Simulation summary

r²SCAN+rVV10 predicts that the cobalt iridium sulfide CoIr$_{2}$S$_{5}$ (space group No. 31) has a largest atomic moment of 2.03 μB, a magnetisation of 0.00 T and a size of the spin polarisation at Fermi level of 0.00 %.
r2SCAN predicts that the Sr-Mg-Zn compound Sr$_{3}$Mg$_{2}$Zn$_{9}$ (space group No. 71) has a mean Bader basin volume (Sr) of 19.3 Å³, a mean Bader basin volume (Mg) of 8.0 Å³ and a mean Bader basin volume (Zn) of 24.4 Å³.
r2SCAN predicts that the Ta-Pd-Zn compound TaPd$_{4}$Zn$_{5}$ (space group No. 123) has a mean Bader charge (Ta) of 0.55 e, a mean Bader charge (Pd) of -0.48 e and a mean Bader charge (Zn) of 0.27 e.
In experiments on ZnS (8H, P63mc) at ambient pressure, the band gap is 3.83 eV. optPBE-vdW gives 8H-zinc(II) sulfide (at 3 GPa) a calculated smallest direct gap of 2.166 eV.